WC predicts that PtZn2Ga (space group P4/mmm) has a conventional cell volume of 58.90 Å³ and a number of formula units Z of 1.

HSE06 predicts that tetragonal Ti3TaIn2 (space group P4/mmm) has a conventional cell volume of 110.8 Å³, a number of atoms in the cell of 6 and a volume per atom of 18.46 Å³.

HSE06 predicts that rhombohedral MgCN2 (space group R-3m) has a conventional cell volume (hexagonal axes, 12 atoms) of 130.6 Å³.

r²SCAN+rVV10 predicts that CsCl-type LaHg (space group Pm-3m) has a conventional cell volume (2 atoms) of 57.92 Å³.

r²SCAN+rVV10 gives cubic InBr (space group Pm-3m) a conventional cell volume (Z = 1) of 60.42 Å³.

EAM (force field) predicts that rhombohedral Al3Ni2 (space group R-3m) (remark: doubtful: it relaxed to a cell whose proportions differ from the given one's by over 8%) has a conventional cell volume (hexagonal axes) of 216.6 Å³, a number of formula units Z of 3 and a volume per atom of 14.44 Å³.

SevenNet-0 (machine-learned potential) gives cubic Co3Fe (space group Pm-3m) a conventional cell volume of 44.79 Å³ and a number of formula units Z of 1.

AM05 gives orthorhombic PdNi2AgSn2 (space group Cmmm) a conventional cell volume of 209.3 Å³, a number of atoms in the cell of 12 and a volume per atom of 17.44 Å³.